[DFT (r2SCAN)] Y4RuZn [F-43m]: total spin moment = 0.00 μB/formula unit
[AM05] MnHfF₆ [R3̄] (remark: other calculations of this phase find no net moment): net magnetic moment = 5.00 μB per formula unit
[DFT (r2SCAN)] Sr₃OTe₂ [Pnma]: magnetic moment = 0.00 μB per formula unit
[rev-vdW-DF2] Cs4Li3CuSe2S2 [P-4m2]: net magnetic moment = 0.00 μB/formula unit
[DFT (r2SCAN)] RbReF5 [P4/mmm]: net magnetisation = 0.00 μB per formula unit
[DFT (r2SCAN)] Y₄Mg₃Si₂ [P2/m] (remark: the magnetic order is undecided): magnetic moment = 0.26 μB/formula unit
[HSEsol] Ga2Te5 [I4/m]: net magnetisation per formula unit = 0.00 Bohr magnetons
[r²SCAN+rVV10] PbInI₅ [I4̄]: total magnetic moment per formula unit = 0.00 μB
[DFT (r2SCAN)] cubic Laves phase ZrW₂: total spin moment = 0.00 μB/formula unit
[OFR2] cubic iron germanide: total magnetic moment = 1.1 μB per formula unit
[DFT (r2SCAN)] TmScBC₂ [I4mm] (remark: 4f moments left out): net magnetic moment = 0.00 μB per formula unit
[DFT (r2SCAN)] TmCoSi₂ [Cmcm] (remark: 4f moments left out): total magnetic moment = 0.00 μB/formula unit
[DFT (r2SCAN)] Co₃Al₂Si [P4/mmm]: magnetic moment per formula unit = 1.46 μB
[N12] Hf₄TiV [Amm2] (remark: another spin order may be lower): net magnetic moment = 1.48 μB per formula unit
[DFT (r2SCAN)] AlSiAsO₆ [P4₂nm]: magnetic moment = 0.00 μB/formula unit
[DFT (r2SCAN)] GaTi4N3 [P63/mmc]: magnetic moment = 0.00 μB/formula unit
[PBE+U] CaCu₂VF₈ [I4̄] (remark: another spin order may be lower): total spin moment = 1.00 μB/formula unit
[DFT (r2SCAN)] Cs₃RbAg₂F₉ [P3̄m1]: net magnetic moment = 0.00 μB/formula unit
[OFR2] Ta₅Fe₄Co [P4/mmm] (remark: another spin order may be lower): total magnetic moment = 5.52 μB/formula unit
[r²SCAN+D4] Cd(OH)₂ (cadmium(II) hydroxide) [Imm2]: magnetic moment = 0.00 μB/formula unit
[r²SCAN+U] FeRe₂O₈ (iron(II) perrhenate) [R3̄] (remark: the magnetic order is undecided): magnetic moment = 0.00 μB/formula unit
[r²SCAN+rVV10] NaGeVSe₃ [P2₁/m]: total spin moment = 2.00 μB per formula unit
[hybrid DFT (HSE06)] Li₂MnO₂ [Immm] (remark: not the ground state): magnetic moment = 3.0 μB/formula unit
[r²SCAN+rVV10] Sn₃O₂F₂ [Pbcn]: total magnetic moment = 0.00 μB/formula unit
[PBEsol+U] Cr₃FeO₆ [R3]: total spin moment = 2.0 μB/formula unit
[DFT (r2SCAN)] Nb₄VRh₅ [P4/mmm]: net magnetic moment = 0.00 μB/formula unit
[PBE+U] Tl₄FeF₇ [F4̄3m] (remark: another spin order may be lower): net moment = 5.00 μB/formula unit
[DFT-PBE] A15 V₃Au [Pm3̄n]: net magnetisation = 0.97 μB per formula unit
[r²SCAN+rVV10] Sc₃AsSe₆ [P1]: net magnetisation per formula unit = 0.00 Bohr magnetons
[DFT (r2SCAN)] SnGeSi₂ [I4̄2d]: magnetic moment = 0.00 μB per formula unit
[LAK] C14 Laves phase TiFe₂ (remark: doubtful): total magnetic moment = 3.40 μB per formula unit
[DFT-PBEsol] ScTiRhPd [F-43m]: magnetic moment per formula unit = 0.00 μB